crystal  space group  theory  unit cell volume [Å³]  number of atoms in the cell  volume per atom [Å³]
lanthanum gold oxide La4Au2O9  P-421c, #114  r²SCAN  473.1  30  15.77